According to r2SCAN+U, Ba2La2NiW2O12 [R-3m] has a principal EFG component V_zz at the W site of 13.8 ×10²¹ V/m² and a W quadrupolar asymmetry parameter η_Q of 0.00.